Simulation summary

| Compound | Symmetry | Functional | Result |
|---|---|---|---|
| rhombohedral CaGa2Sb2O7 | R32 | r2SCAN | unit cell volume (hexagonal axes) 570.8 Å³; number of atoms in the cell 36 |
| cubic Sr2HfGeO6 | Fm-3m | MACE-MPA-0 (machine-learned potential) | unit-cell volume 504.4 Å³; number of formula units Z 4 |